GaSF (space group R3m), at 8 GPa by r2SCAN+D3(BJ) → lowest optical phonon at the zone centre (negative if imaginary) 126.3 cm⁻¹
GaAl3O6 (space group P-1), N on O's site, site 2i at 0.26 0.51 0.0 by hybrid DFT (HSE06) → emission width at 300 K (hole capture at charge -1) 0.77 eV
CsGaAsH (space group P3m1) by DFT (PBEsol) → lowest optical phonon at the zone centre (negative if imaginary) 66.36 cm⁻¹
AgAlHg2Te4 (space group I-42m) by r2SCAN+rVV10 → formation energy -0.28 eV/atom